At the DFT-PBEsol level, cubic cesium cadmium chloride shows a volume of the unit cell of 141.6 Å³ and a number of formula units Z of 1.